optPBE-vdW gives CaYSeS (R3m) a cell volume (hexagonal axes, 12 atoms) of 283.2 Å³.

PBEsol gives CoTe (P63/mmc) a cell volume of 66.81 Å³ and a number of formula units Z of 2.

PBEsol gives orthorhombic ordered Li0.5Na0.5BiTe2 (No. 65) a cell volume of 478.2 Å³, a number of atoms in the cell of 16 and a volume per atom of 29.89 Å³.

HSE06 predicts that trigonal Zn5HgMg2S8 (No. 156) has a cell volume of 341.3 Å³ and a number of formula units Z of 1.

r²SCAN+D3 predicts that Fe2BP3O12 (P63/m) (remark: D3 may have made this false) has a cell volume (36 atoms) of 410.4 Å³.

PET-MAD-S 1.6 (machine-learned potential) gives tetragonal AlIr2Ca2Si (No. 99) a cell volume (Z = 1) of 127.0 Å³.

PBEsol predicts that B2 cobalt aluminide has a cell volume (2 atoms) of 22.48 Å³.

OFR2 gives NbAu2 (P6/mmm) a cell volume of 50.85 Å³, a number of formula units Z of 1 and a volume per atom of 16.95 Å³.

PET-OMat-S (machine-learned potential) predicts that monoclinic MoTa5C6 (No. 12) has a cell volume of 266.5 Å³ and a number of atoms in the cell of 24.

SCAN gives rhombohedral AuScO2 (No. 166) a cell volume (hexagonal axes, 12 atoms) of 165.4 Å³.

LDA gives hexagonal zinc oxide (No. 194) a cell volume of 52.20 Å³ and a number of formula units Z of 2.

vdW-DF-C09 gives hexagonal Al2MgSiO6 (No. 187) a cell volume (Z = 1) of 96.45 Å³ and a volume per atom of 9.645 Å³.